Within r²SCAN+U, Na2V3O7 in P-3 is found to have a hole effective mass along c of 34 m_0.
Within r²SCAN+U+rVV10, CoSbO2Br in P21/m is found to have a hole effective mass along a direction 8° from [101] of 0.63 m_0, a mh* along b of 1.0 m_0 and a hole effective mass along a direction 20° from [10−1] of 5.0 m_0.
Within r²SCAN+rVV10, C13H12ClNO3S in P-1 is found to have an effective mass of holes at 10° to the a-axis of 4.8 m_0 and a hole effective mass at 13° from the normal to the ac plane of 13 m_0.
Within r²SCAN+rVV10, Rb3Cd2Br7 in I4/mmm is found to have a mh* (ab plane) of 2.3 m_0 and a hole effective mass along c of 12 m_0.
Within r2SCAN, Y(SH)3 in P63/m is found to have a mh* (ab plane) of 1.4 m_0 and a hole effective mass along c of 0.48 m_0.
RbKCd3O4 in Cm was studied in r2SCAN, where its mh* along b equals 1.5 m_0 and its effective mass of holes at 12° to the a-axis equals 26 m_0.
Within r²SCAN+rVV10, C2F4 in P21/c is found to have an effective mass of holes at 4° to the c-axis of 3.6 m_0, a mh* along b of 3.9 m_0 and an effective mass of holes at 4° to the bc-plane normal of 46 m_0.
Within r²SCAN+rVV10, In2SBr in C2/m is found to have an effective mass of holes at 16° to the c-axis of 0.37 m_0, a mh* along b of 1.6 m_0 and an effective mass of holes at 16° to the bc-plane normal of 2.2 m_0.
PbTm2S4 in Pnma was studied in r2SCAN, where its mh* along b equals 1.2 m_0, its hole effective mass along c equals 1.4 m_0 and its hole effective mass along the a axis equals 2.5 m_0.
Within r²SCAN+rVV10, KNa5Br6 in C2/m is found to have an effective mass of holes in the [101] direction of 2.2 m_0, an effective mass of holes in the [10−1] direction of 2.8 m_0 and a mh* along b of 3.3 m_0.
Within r²SCAN+rVV10, CsK3Cu2P2 in Pm is found to have a mh* along b of 2.9 m_0, an effective mass of holes at 3° to the a-axis of 3.2 m_0 and an effective hole mass along a direction tilted 3° from the normal to the a–b plane of 24 m_0.
Within r²SCAN+rVV10, SnGe2Se3 in P21/m is found to have an effective mass of holes at 4° to the a-axis of 0.83 m_0 and a mh* perpendicular to that direction of 0.16 m_0.